First-principles data

We ran AMSET in r2SCAN with spin-orbit coupling on Na2AgSb in Cmcm and found that its n-type Seebeck coefficient S (10¹⁹ cm⁻³, 600 K, AMSET) is -362 μV/K.